Computed values

Compound & Symmetry & Functional & Result \\
\hline
scandium rhodium boride (ScRhB4) & #65 & r2SCAN & energy above hull 8 meV/atom; cohesive energy 6.36 eV/atom; states at Fermi level 0.19 per eV per atom; unenhanced Sommerfeld coefficient 2.64 mJ/(mol K²); density 5.60 g/cm³ \\
Sr3Pt2Al2 intermetallic & #57 & r2SCAN & energy above hull 44 meV/atom; cohesive energy 4.20 eV/atom; states at Fermi level 0.50 per eV per atom; unenhanced Sommerfeld coefficient 8.26 mJ/(mol K²); density 6.47 g/cm³; formation energy with spin-orbit coupling -0.761 eV/atom \\
Sr2MnCrCmO7 & #107 & r²SCAN+U & energy above hull 32 meV/atom; states at Fermi level 0.17 per eV per atom; unenhanced Sommerfeld coefficient 0.49 ×10⁻⁴ k_B/K per atom; density 7.24 g/cm³; net moment 7.58 μB per formula unit; formation energy with spin-orbit coupling -2.834 eV/atom \\
RuRhAl2 intermetallic & #123 & r2SCAN & energy above hull 8 meV/atom; cohesive energy 5.72 eV/atom; states at Fermi level 0.29 per eV per atom; unenhanced Sommerfeld coefficient 2.76 mJ/(mol K²); density 8.12 g/cm³ \\